Simulation summary

Br7 Ga1 K4 [C2] was studied in r²SCAN+rVV10, where its minimum gallium–bromine bond distance d_min equals 2.32 Å and its minimum potassium–bromine bond distance d_min equals 3.14 Å.